Calculated properties

## BaCu2SSe3Si (P1, #1)
DFT-r2SCAN results
powder d: 17.6 pm/V
largest d with pump and harmonic polarised alike: 34.1 pm/V
Miller ratio: 0.112 pm/V

## Nb2Pd8As (Immm)
DFT-r2SCAN results
mean Bader charge (Nb): 1.50 e
mean Bader charge (Pd): -0.40 e
mean Bader charge (As): 0.18 e

## TaPt2 (I4/mmm)
MACE-MPA-0 (machine-learned potential) results
lowest optical phonon at the zone centre (negative if imaginary): 114.4 cm⁻¹

## BaCaO6SrW (P-1, #2)
DFT-r2SCAN results
electron mass (at 6° from [110]): 0.80 m_e
electron mass (at 5° from [1−10]): 1.1 m_e
electron mass (at 6° from c): 1.2 m_e

## CdCe2Rb2Se6 (C2/m, #12)
r2SCAN+rVV10 shifted to the HSE06 gap results
calculated onset above band gap: 0.16 eV
onset of direct absorption at 10 per μm: 2.13 eV
direct absorption at 589 nm: 6.9 per μm
efficiency of an ideal solar cell 0.5 μm thick by direct absorption: 21.0 %

## Fe4MgO16P4 (Pm, #6)
r2SCAN+U shifted to the HSE06 gap results
refractive index at 589 nm (at 37° from a): 1.84
refractive index at 589 nm (along b): 1.87
refractive index at 589 nm (at 35° from c): 1.88

## CoGaGe (Pnma)
DFT-r2SCAN results
states at the Fermi level: 0.61 per eV per atom

## Ir2SiY4Zr (I4/mcm, #140)
DFT-PBEsol results
net moment: 0.00 μB/atom

## Zr(SO4)2 (Pnma)
DFT-r2SCAN results
highest mode slope: 0.9 cm-1/GPa
highest mode Gruneisen parameter: 0.06
least Gruneisen parameter of modes from 50 cm-1: -4.4
bulk modulus: 83 GPa

## Ba2YNbO6 (BYNO) (C2/m, #12)
DFT-r2SCAN results
mean Bader charge (Ba): 1.58 e
mean Bader charge (Y): 2.21 e
mean Bader charge (Nb): 2.87 e
mean Bader charge (O): -1.37 e

## GdHO (F-43m)
DFT-r2SCAN results
bulk modulus: 128 GPa

## MgGa2S3Se (P1)
DFT-PBEsol results
lowest optical phonon at the zone centre (negative if imaginary): 92.88 cm⁻¹
mean electronic relative permittivity: 5.788
long-wavelength refractive index (mean over directions): 2.406

## CrMoV3 (Cmcm, #63)
DFT-HSE06 results
energy of formation: 0.13 eV/atom

## PdRaSi (100) (P213, #198)
DFT-PBEsol results
surface energy: 0.93 J/m2

## Zr8In4Al3Ga (I4/mmm)
DFT-r2SCAN results
density of states within about 0.4 eV of the Fermi level: 0.583 states/eV per atom
energy of mixing from Zr2InAl and Zr2InGa in the P4/mmm structure: 1.877 meV/atom

## pyrochlore lanthanum hafnate (Fd-3m, #227), Hf_i
DFT-HSE06 results
transition level above valence band (+4/+3): 4.14 eV
transition level below conduction band (+4/+3): 1.84 eV
transition level above valence band (+3/+2): 4.22 eV
transition level below conduction band (+3/+2): 1.77 eV
transition level above valence band (+2/-2): 4.81 eV
transition level below conduction band (+2/-2): 1.17 eV

## SnBiSe3 (R-3), +1.6% biaxial strain in the (0001) plane, other dimensions held
r2SCANh results
calculated band gap: 0.74 eV

## HfMnPd6 (P4/mmm)
DFT-PBEsol results
density of states within about 0.4 eV of the Fermi level: 0.704 states/eV per atom
spin polarisation near the Fermi level: 15.12 %
largest spin moment on one atom: 3.936 μB

## Pt3RhSi4 (Pm, #6)
DFT-r2SCAN results
permittivity at 633 nm (ε1): 12
permittivity at 633 nm (ε2): 13

## CuRu5Sc6 (Immm, #71), 99Ru nuclear gamma resonance (NGR) spectrum
DFT-r2SCAN results
mean isomer shift against Ru metal: -0.10 mm/s

## AuSc5Se4 (I4/m, #87)
DFT-r2SCAN results
electrons per atom (filled shells, Au 5d): 9.5
band centre from the Fermi level (filled shells, Au 5d): -5.34 eV
electrons per atom (filled shells, Sc 3d): 1.9
band centre from the Fermi level (filled shells, Sc 3d): -2.76 eV
electrons per atom (filled shells, Se 4p): 4.8
band centre from the Fermi level (filled shells, Se 4p): -4.86 eV

## Fe2Rh3Si (P2/m, #10)
DFT-r2SCAN results
largest atomic moment: 3.18 μB
magnetisation: 1.10 T
size of the spin polarisation at Fermi level: 14 %
lead of parallel spins over the best other order: 13 meV per magnetic atom

## BV2 (I4/mcm, #140)
DFT-r2SCAN results
colour CIELAB (L*): 80
colour CIELAB (a*): 1
colour CIELAB (b*): 1
colour CIELAB (C*): 2

## O4PbRb4 (P-1, #2)
DFT-r2SCAN results
rms displacement along one axis at 298 K (Rb): 0.150 Å
rms displacement along one axis at 298 K (Pb): 0.110 Å
rms displacement along one axis at 298 K (O): 0.151 Å

## C1b MnPtSb
DFT-r2SCAN results
states at the Fermi level per eV per atom of its element (Mn 3d): 0.21
states at the Fermi level per eV per atom of its element (Pt 5d): 0.18
states at the Fermi level per eV per atom of its element (Sb 5s): 0.044
states at the Fermi level per eV per atom of its element (Sb 5p): 0.33

## Cd2H2O6S (C2/c, #15), In_Cd, in the growth that favours it most
r2SCAN with HSE06 band edges results
remark: further charges may be stable
formation energy with Fermi level at valence band top (charge +1): -2.49 eV
formation energy with Fermi level at valence band top (charge -1): 6.12 eV

## Au3La2Ni (Pmm2, #25)
DFT-r2SCAN results
mean Bader charge (La): 1.62 e
mean Bader charge (Ni): -0.40 e
mean Bader charge (Au): -0.95 e

## insoluble anhydrite (calcium sulfate), Na_Ca
r2SCAN with HSE06 band edges results
remark: further charges may be stable
zero phonon line (electron capture at charge 0): 6.39 eV
relaxation energy (electron capture at charge 0): 1.38 eV
mean phonon energy (electron capture at charge 0): 80 meV
lower bound on the Huang Rhys factor (electron capture at charge 0): 17.3
classical barrier to nonradiative capture (electron capture at charge 0): 4.53 eV
emission peak if radiative (electron capture at charge 0): 5.00 eV

## AuGa4Sb (R-3m), on the lattice of AuSn4Sb
optB86b-vdW results
calculated band gap: 0.00 eV

## Ge4Rh4Y3 (Immm, #71)
DFT-r2SCAN results
colour CIELAB (L*): 74
colour CIELAB (a*): 8
colour CIELAB (b*): -1
colour CIELAB (C*): 8

## Cu3In4N5Sr8 (Immm, #71)
DFT-r2SCAN results
interband ε2 (0.5 eV): 2.1
interband ε2 (0.75 eV): 1.2
interband ε2 (1 eV): 2.0
interband ε2 (1.25 eV): 3.8
interband ε2 (1.5 eV): 15
interband ε2 (2 eV): 12

## Ba4SnP4 (P42/nmc)
r2SCAN+rVV10 results
shear modulus: 20.1 GPa
Young's modulus: 52.3 GPa
Poisson ratio: 0.30
density: 4.45 g/cm³
hydrostatic bulk modulus: 43.3 GPa
universal anisotropy index: 0.31